{"compound": "V13Mn3", "space_group": "Amm2, orthorhombic", "method": "r2SCAN", "largest magnetic moment from the spin density integrated over an atomic sphere [Bohr magnetons]": 2.07}
{"compound": "Cs2PaNpSe6", "space_group": "Fm-3m", "method": "r²SCAN+rVV10", "largest magnetic moment from the spin density integrated over an atomic sphere [Bohr magnetons]": 2.94}
{"compound": "Sr2CoRhO5", "space_group": "Cmc21", "method": "r²SCAN+U", "largest magnetic moment from the spin density integrated over an atomic sphere [Bohr magnetons]": 2.69, "total energy of the lowest non-AM ordering minus that of the lowest AM ordering [meV per magnetic atom]": -73}
{"compound": "BaFe2(P2O7)2", "space_group": "P-1, triclinic", "method": "r²SCAN+U", "largest magnetic moment from the spin density integrated over an atomic sphere [Bohr magnetons]": 4.06}